With SevenNet-l3i5 (machine-learned potential), we obtain for ScInO3 (space group R-3) a cell volume V (hexagonal axes, Z = 6) of 378.3 Å³.
With r²SCAN+rVV10, we obtain for orthorhombic Sr2SiSe4 (space group Ama2, #40) a cell volume V (28 atoms) of 790.2 Å³.
Calculations on tetragonal ZnAt2 (space group I-42d, #122) with DFT (r2SCAN) yield a cell volume V of 502.1 Å³, a number of formula units Z of 4 and a volume per atom of 41.85 Å³.
With DFT (LDA), we obtain for cubic TiMnNiAl (space group F-43m, #216) a cell volume V of 190.6 Å³, a number of formula units Z of 4 and a volume per atom of 11.91 Å³.
With DFT (r2SCAN), we obtain for hexagonal Nb2Ni3Si (space group P63/mmc, #194) a cell volume V (Z = 2) of 155.2 Å³.
With HSE12s, we obtain for tetragonal Ba2PdAu3Ga4 (space group P-4m2, #115) a cell volume V (Z = 1) of 227.2 Å³ and a volume per atom of 22.72 Å³.
With r²SCAN+rVV10, we obtain for monoclinic CaPt3ZnAl (space group P2/m, #10) a cell volume V of 104.2 Å³ and a number of formula units Z of 1.
With BLYP, we obtain for monoclinic RuNi3GeSi3 (space group Pm, #6) a cell volume V of 111.2 Å³, a number of formula units Z of 1 and a volume per atom of 13.90 Å³.
Calculations on tetragonal Fe2Co4NiBe (space group P4/mmm, #123) with DFT (r2SCAN) yield a cell volume V (8 atoms) of 84.96 Å³.
With MACE-MPA-0 (machine-learned potential), we obtain for beta-Ga2O3 (space group C2/m, #12) a cell volume V (20 atoms) of 218.6 Å³ and a volume per atom of 10.93 Å³.
Calculations on β-MoGe2 (space group I4/mmm) with DFT-PBE yield a cell volume V of 92.39 Å³ and a number of formula units Z of 2.
Calculations on rhombohedral Li5Bi (space group R32, #155) with DFT-PBE yield a cell volume V (hexagonal axes, Z = 3) of 356.6 Å³.
With hybrid DFT (HSE06), we obtain for monoclinic La24Al7MoO48 (space group Cm, #8) a cell volume V (Z = 2) of 2493 Å³.
Calculations on YScCdAg (space group P4mm) with PET-MAD-S 1.6 (machine-learned potential) yield a cell volume V of 91.45 Å³ and a number of formula units Z of 1.
Calculations on orthorhombic CsAuSe (space group Cmcm, #63) with MS2 yield a cell volume V of 440.9 Å³ and a number of atoms in the cell of 12.
Calculations on orthorhombic KNa2As (space group Pmmn, #59) with HSEsol yield a cell volume V (Z = 2) of 232.6 Å³.
With PET-MAD-S 1.6 (machine-learned potential), we obtain for monoclinic Ag5SbTe4 (space group C2/m, #12) a cell volume V of 524.5 Å³ and a number of formula units Z of 2.
Calculations on trigonal Ni2MnS3 (space group P-3m1, #164) with DFT (r2SCAN) yield a cell volume V (Z = 1) of 89.88 Å³.
With r²SCAN-L, we obtain for orthorhombic YTaN2O (space group Ima2, #46) a cell volume V (20 atoms) of 248.8 Å³ and a volume per atom of 12.44 Å³.
Calculations on trigonal KSbF6 (space group P-31c, #163) with DFT (r2SCAN) yield a cell volume V of 297.0 Å³ and a number of formula units Z of 2.
With r²SCAN+rVV10, we obtain for Er6CoBr10 (space group P-1) a cell volume V (17 atoms) of 497.1 Å³.
With PET-MAD-S 1.6 (machine-learned potential), we obtain for NbRhAs (space group Pnma) a cell volume V (12 atoms) of 184.6 Å³ and a volume per atom of 15.38 Å³.
Calculations on orthorhombic LaIrZn (space group Imma, #74) with DFT (r2SCAN) yield a cell volume V (Z = 4) of 230.7 Å³.
With r²SCAN+rVV10, we obtain for CsBa8O8 (space group Cmmm) a cell volume V (34 atoms) of 886.7 Å³.